Simulation summary

Within r2SCAN meta-GGA, the 119Sn Mössbauer spectrum of tetragonal intermetallic CrPt₉Sn₂ (No. 123) is found to have a Sn Mössbauer isomer shift with respect to CaSnO₃ or SnO₂ of 1.37 mm/s, a ΔE_Q(Sn) of -0.06 mm/s, a V_zz(Sn) of 0.77 ×10²¹ V/m² and an asymmetry parameter η of the Sn EFG tensor of 0.00.
Within r2SCAN meta-GGA, the 119Sn Mössbauer spectrum of hexagonal intermetallic LaPdAuSn (No. 186) is found to have a Sn Mössbauer isomer shift with respect to CaSnO₃ or SnO₂ of 1.78 mm/s, a ΔE_Q(Sn) of -0.07 mm/s, a V_zz(Sn) of 0.87 ×10²¹ V/m² and an asymmetry parameter η of the Sn EFG tensor of 0.00.
The 119Sn Mössbauer spectrum of tetragonal intermetallic Hf₂Ni₂Sn (No. 136) was studied in r2SCAN meta-GGA, where its Sn Mössbauer isomer shift with respect to CaSnO₃ or SnO₂ equals 1.48 mm/s, its ΔE_Q(Sn) equals -0.94 mm/s, its V_zz(Sn) equals 11.3 ×10²¹ V/m² and its asymmetry parameter η of the Sn EFG tensor equals 0.00.
Within r2SCAN meta-GGA, the 119Sn Mössbauer spectrum of orthorhombic intermetallic BaRh₂Sn₂ (No. 70) is found to have a Sn Mössbauer isomer shift with respect to CaSnO₃ or SnO₂ of 1.87 mm/s, a ΔE_Q(Sn) of -1.95 mm/s, a V_zz(Sn) of 22.8 ×10²¹ V/m² and an asymmetry parameter η of the Sn EFG tensor of 0.46.
The 119Sn Mössbauer spectrum of tetragonal Y₂Rh₅SnSi₂ (yttrium rhodium tin silicide) (No. 127) was studied in r2SCAN meta-GGA, where its Sn Mössbauer isomer shift with respect to CaSnO₃ or SnO₂ equals 1.51 mm/s, its ΔE_Q(Sn) equals -0.46 mm/s, its V_zz(Sn) equals 5.59 ×10²¹ V/m² and its asymmetry parameter η of the Sn EFG tensor equals 0.00.
The 119Sn Mössbauer spectrum of orthorhombic intermetallic Nb₁₂Al₃Sn (No. 47) was studied in r2SCAN meta-GGA, where its Sn Mössbauer isomer shift with respect to CaSnO₃ or SnO₂ equals 1.43 mm/s, its ΔE_Q(Sn) equals -0.17 mm/s, its V_zz(Sn) equals 1.83 ×10²¹ V/m² and its asymmetry parameter η of the Sn EFG tensor equals 0.86.
The 119Sn Mössbauer spectrum of tetragonal LaNiRhSnP (No. 129) was studied in r2SCAN meta-GGA, where its Sn Mössbauer isomer shift with respect to CaSnO₃ or SnO₂ equals 1.66 mm/s, its ΔE_Q(Sn) equals 1.34 mm/s, its V_zz(Sn) equals -16.2 ×10²¹ V/m² and its asymmetry parameter η of the Sn EFG tensor equals 0.00.
Within r2SCAN meta-GGA, the 119Sn Mössbauer spectrum of MgIr2Sn (P4/mmm) is found to have a Sn Mössbauer isomer shift with respect to CaSnO₃ or SnO₂ of 1.10 mm/s, a ΔE_Q(Sn) of -0.17 mm/s, a V_zz(Sn) of 2.09 ×10²¹ V/m² and an asymmetry parameter η of the Sn EFG tensor of 0.00.
Within r2SCAN meta-GGA, the 119Sn Mössbauer spectrum of hexagonal Sc₄SnC₂Sb (No. 187) is found to have a Sn Mössbauer isomer shift with respect to CaSnO₃ or SnO₂ of 2.22 mm/s, a ΔE_Q(Sn) of 3.07 mm/s, a V_zz(Sn) of -37.0 ×10²¹ V/m² and an asymmetry parameter η of the Sn EFG tensor of 0.00.
The 119Sn Mössbauer spectrum of triclinic intermetallic Au₉InSn₂ (No. 2) was studied in r2SCAN meta-GGA, where its Sn Mössbauer isomer shift with respect to CaSnO₃ or SnO₂ equals 2.32 mm/s, its ΔE_Q(Sn) equals 0.29 mm/s, its V_zz(Sn) equals 3.08 ×10²¹ V/m² and its asymmetry parameter η of the Sn EFG tensor equals 0.98.
Within r²SCAN+rVV10, the 119Sn Mössbauer spectrum of monoclinic K₂SnS₄ (potassium tin sulfide) (No. 12) is found to have a Sn Mössbauer isomer shift with respect to CaSnO₃ or SnO₂ of 1.38 mm/s, a ΔE_Q(Sn) of 1.41 mm/s, a V_zz(Sn) of -16.6 ×10²¹ V/m² and an asymmetry parameter η of the Sn EFG tensor of 0.35.
Within r2SCAN meta-GGA, the 119Sn Mössbauer spectrum of trigonal Y₂Cu₂SnGe (yttrium copper tin germanide) (No. 156) is found to have a Sn Mössbauer isomer shift with respect to CaSnO₃ or SnO₂ of 1.67 mm/s, a ΔE_Q(Sn) of -0.69 mm/s, a V_zz(Sn) of 8.38 ×10²¹ V/m² and an asymmetry parameter η of the Sn EFG tensor of 0.00.
Within r2SCAN meta-GGA, the 119Sn Mössbauer spectrum of tetragonal intermetallic Ba₅In₂Sn (No. 140) is found to have a Sn Mössbauer isomer shift with respect to CaSnO₃ or SnO₂ of 1.93 mm/s, a ΔE_Q(Sn) of -0.19 mm/s, a V_zz(Sn) of 2.29 ×10²¹ V/m² and an asymmetry parameter η of the Sn EFG tensor of 0.00.
Within r2SCAN meta-GGA, the 119Sn Mössbauer spectrum of monoclinic intermetallic La₄CoSn (No. 12) is found to have a Sn Mössbauer isomer shift with respect to CaSnO₃ or SnO₂ of 1.82 mm/s, a ΔE_Q(Sn) of -0.33 mm/s, a V_zz(Sn) of 3.94 ×10²¹ V/m² and an asymmetry parameter η of the Sn EFG tensor of 0.26.
The 119Sn Mössbauer spectrum of rhombohedral NaSn₂(PO₄)₃ (No. 167) was studied in r2SCAN meta-GGA, where its Sn Mössbauer isomer shift with respect to CaSnO₃ or SnO₂ equals -0.36 mm/s, its ΔE_Q(Sn) equals 0.02 mm/s, its V_zz(Sn) equals -0.30 ×10²¹ V/m² and its asymmetry parameter η of the Sn EFG tensor equals 0.00.
The 119Sn Mössbauer spectrum of tetragonal intermetallic BaCuAuSn₂ (No. 119) was studied in r2SCAN meta-GGA, where its Sn Mössbauer isomer shift with respect to CaSnO₃ or SnO₂ equals 1.97 mm/s, its ΔE_Q(Sn) equals -0.90 mm/s, its V_zz(Sn) equals 10.5 ×10²¹ V/m² and its asymmetry parameter η of the Sn EFG tensor equals 0.42.